Calculated properties

vdW-DF-cx predicts that lithium zinc silicide (Li2ZnSi) in No. 216 has a unit-cell volume (Z = 4) of 220.8 Å³ and a volume per atom of 13.80 Å³.

SevenNet-0 (machine-learned potential) gives rubidium silver iodide (RbAg2I3) in No. 63 a unit-cell volume of 996.2 Å³ and a number of formula units Z of 4.

vdW-DF3-opt1 gives RhPd in P-3m1 a unit-cell volume (4 atoms) of 57.11 Å³.

PBEsol gives the Cu-Ni-Sn compound Cu2NiSn in No. 123 a unit-cell volume of 53.07 Å³ and a number of atoms in the cell of 4.

r2SCAN+rVV10 predicts that TaOsTe4 in Pmn21 has a unit-cell volume (24 atoms) of 626.9 Å³.

r²SCAN predicts that hexagonal ZrO has a unit-cell volume of 77.22 Å³ and a number of formula units Z of 3.

r²SCAN gives barium magnesium fluoride (BaMgF6) in No. 12 a unit-cell volume of 233.4 Å³, a number of formula units Z of 2 and a volume per atom of 14.59 Å³.

r²SCAN gives the Sc-Pd-Ga compound ScPdGa in No. 189 a unit-cell volume (Z = 3) of 154.3 Å³.

r²SCAN predicts that magnesium beryllium boride (MgBe2B2) in No. 164 has a unit-cell volume of 52.70 Å³, a number of formula units Z of 1 and a volume per atom of 10.54 Å³.

r²SCAN gives barium zirconium titanium oxide (Ba3ZrTi2O9) in No. 99 a unit-cell volume of 202.8 Å³ and a number of atoms in the cell of 15.

r2SCAN+rVV10 predicts that platinum tin telluride (PtSn2Te) in No. 164 has a unit-cell volume (8 atoms) of 207.2 Å³ and a volume per atom of 25.90 Å³.

r²SCAN predicts that GeO2 in No. 141 has a unit-cell volume of 124.6 Å³ and a number of atoms in the cell of 12.

r2SCAN+rVV10 gives LiNbO2 in P63/mmc a unit-cell volume (Z = 2) of 75.44 Å³ and a volume per atom of 9.430 Å³.

PET-OMat-S (machine-learned potential) predicts that TeSe in No. 123 has a unit-cell volume of 55.55 Å³ and a number of atoms in the cell of 2.

r²SCAN predicts that NaPF4 in No. 63 has a unit-cell volume of 363.0 Å³ and a number of atoms in the cell of 24.

MACE-MPA-0 (machine-learned potential) predicts that Lu3BiO3 in C2/m (remark: doubtful: it relaxed to a cell whose proportions differ from the given one's by over 8%) has a unit-cell volume of 504.8 Å³, a number of atoms in the cell of 28 and a volume per atom of 18.03 Å³.